Compound, Symmetry, Functional, Remark, Result
tetragonal CaNiPN, "P4/nmm, no. 129", HSE03, -, cell volume V (8 atoms) 107.5 Å³
tetragonal Ba2AuP, "I4/mmm, no. 139", PBEsol, -, unit cell volume 231.2 Å³; number of atoms in the cell 8
Hf4IrAg, P4/mmm, r²SCAN, -, unit cell volume 117.8 Å³; number of atoms in the cell 6
NH4F, P63mc, rev-vdW-DF2, -, unit cell volume (12 atoms) 123.7 Å³; volume per atom 10.31 Å³
monoclinic AuGeSiP3, "Cc, no. 9", r2SCAN+rVV10, -, unit-cell volume 471.1 Å³; number of atoms in the cell 24
trigonal In2GaAsSb2, "P3m1, no. 156", r2SCAN+SOC, -, unit cell volume (12 atoms) 370.0 Å³
tetragonal Mn11Pd21, "P4/mmm, no. 123", r²SCAN, -, conventional cell volume (Z = 1) 474.9 Å³; volume per atom 14.84 Å³
cubic PuSi (plutonium monosilicide), "Fm-3m, no. 225", r²SCAN, not the ground state, unit cell volume (Z = 4) 199.0 Å³